TiAgF6 in P-1 was studied in PBEsol, where its cell volume (8 atoms) equals 113.1 Å³.

ZrAg$_2$K$_2$S$_4$ in C222 was studied in SCAN+rVV10, where its cell volume (18 atoms) equals 461.7 Å³ and its volume per atom equals 25.65 Å³.

NiFr$_2$Cl$_6$ in Fm$\bar{3}$m was studied in r2SCAN+rVV10, where its cell volume (36 atoms) equals 1072 Å³.

Ge$_6$Sn$_2$Se$_7$Te in Pm was studied in PBEsol, where its cell volume (16 atoms) equals 377.2 Å³.

Within PBEsol, AgKRbSb in P$\bar{6}$m2 is found to have a cell volume (8 atoms) of 268.1 Å³ and a volume per atom of 33.52 Å³.

Ta2Ru2RhCo3 in C2/m was studied in PBEsol, where its cell volume (Z = 2) equals 209.2 Å³.

Within PBEsol, defect chalcopyrite Al$_2$CdS$_4$ is found to have a cell volume (14 atoms) of 309.5 Å³ and a volume per atom of 22.11 Å³.

ordered MgS$_{0.25}$Se$_{0.75}$ in P$\bar{6}$m2 was studied in PET-OMat-S (machine-learned potential), where its cell volume equals 194.1 Å³ and its number of atoms in the cell equals 8.

fluorite TiO$_2$ in Fm$\bar{3}$m was studied in LDA, where its cell volume (12 atoms) equals 106.6 Å³ and its volume per atom equals 8.887 Å³.

4H-SnS$_2$ was studied in LDA, where its cell volume (6 atoms) equals 131.1 Å³ and its volume per atom equals 21.85 Å³.

Within PBE, BAlAsSb in R3m is found to have a cell volume (hexagonal axes) of 254.2 Å³ and a number of formula units Z of 3.

BeNaP in P4/nmm was studied in PBEsol, where its cell volume equals 93.42 Å³ and its number of atoms in the cell equals 6.

Within PET-OMAD-S (machine-learned potential), HfTa3Pt4Si4 in Pm is found to have a cell volume (Z = 1) of 181.2 Å³.

GaOBr in Pca21 was studied in r2SCAN+rVV10, where its cell volume equals 253.2 Å³, its number of formula units Z equals 4 and its volume per atom equals 21.10 Å³.

rutile ZnF$_2$ in P4$_2$/mnm was studied in SevenNet-l3i5 (machine-learned potential), where its cell volume equals 73.37 Å³ and its number of atoms in the cell equals 6.

Within vdW-DF-C09, Bi$_2$Mg$_4$O in I4/mmm is found to have a cell volume (Z = 2) of 287.2 Å³.

CdSnPBi in R3m was studied in PET-MAD-S 1.6 (machine-learned potential), where its cell volume (hexagonal axes) equals 380.5 Å³, its number of atoms in the cell equals 12 and its volume per atom equals 31.71 Å³.

fluorite-type SnO$_2$ was studied in HSE06, where its cell volume equals 128.6 Å³ and its number of formula units Z equals 4.

Within r2SCAN, Co3Ni2Be4P in P4/nmm is found to have a cell volume (Z = 2) of 176.2 Å³ and a volume per atom of 8.810 Å³.

Sn$_2$PbBrF$_5$ in Cm was studied in r2SCAN+rVV10, where its cell volume equals 330.1 Å³ and its number of atoms in the cell equals 18.

Within vdW-DF2, PbCoMg in P4/nmm is found to have a cell volume of 126.3 Å³ and a number of atoms in the cell of 6.

Within r2SCAN, Ti4PbGe in P-6m2 is found to have a cell volume of 103.9 Å³ and a number of atoms in the cell of 6.

Within r2SCAN, DyFe2B6 in Immm, no. 71 is found to have a cell volume of 159.7 Å³ and a number of atoms in the cell of 18.

Ta$_7$ZrHgAg$_7$O$_{24}$ in R3 was studied in r2SCANh, where its cell volume (hexagonal axes) equals 1463 Å³, its number of formula units Z equals 3 and its volume per atom equals 12.19 Å³.